| compound | symmetry | theory | result |
|---|---|---|---|
| ordered In0.5Ga0.5Te | I4cm, no. 108 | DFT (PBEsol) | cell volume V (16 atoms) 459.4 Å³ |
| Al3InP2AsSb | P1, no. 1 | DFT (PBEsol) | cell volume 192.9 Å³; number of formula units Z 1 |
| MgAgCd2Te4 (magnesium silver cadmium telluride) | Ama2, no. 40 | HSEsol | unit-cell volume 1048 Å³; number of formula units Z 4 |
| Ga2SiO5 | Pnma, no. 62 | hybrid DFT (HSE06) | conventional cell volume 361.6 Å³; number of atoms in the cell 32 |